First-principles data

* Cu2CoPbSe4 [I-42m]: r2SCAN ρ_calc 6.309 g/cm3, mean nearest-neighbour (NN) spacing 2.428 Å, lattice parameter along the a axis 5.776 Å, c lattice constant 11.19 Å, Pb-site bond length averaged over the 4 nearest neighbours 2.761 Å
* Ge0.4Te0.42Se0.18 glass: r2SCAN+rVV10 (remark: a learned potential made the glass) density d 5.15 g/cm3
* In2TaO5 [P-1]: r2SCAN ρ_calc 7.35 g/cm3, energy above the convex hull of competing phases 61 meV per atom, atomization energy per atom 5.67 eV atom⁻¹
* YCu3B2 [P6/mmm]: r2SCAN ρ_calc 6.994 g/cm3, mean nearest-neighbour (NN) spacing 2.301 Å, lattice parameter along the a axis 5.051 Å, c lattice constant 3.236 Å, Cu-site bond length averaged over the 4 nearest neighbours 2.178 Å
* Mn2Fe3Ge [P2/c]: r2SCAN ρ_calc 7.98 g/cm3, energy above the convex hull of competing phases 160 meV per atom, atomization energy per atom 3.99 eV atom⁻¹, electronic density of states at the Fermi level N(EF) 0.51 per eV per atom
* Ni7Si [Fm-3m]: r2SCAN ρ_calc 8.71 g/cm3, energy above the convex hull of competing phases 20 meV per atom, atomization energy per atom 4.83 eV atom⁻¹, electronic density of states at the Fermi level N(EF) 0.83 per eV per atom
* amorphous Al36Si36Ta28 oxide: a learned potential volumetric mass density 3.891 g/cm3, number density n 68.116 atoms/nm³, mean cation coordination number 4.425
* LiIrIn2 [Fm-3m]: r2SCAN ρ_calc 10.47 g/cm3, energy above the convex hull of competing phases -18 meV per atom, atomization energy per atom 3.78 eV atom⁻¹, electronic density of states at the Fermi level N(EF) 0.35 per eV per atom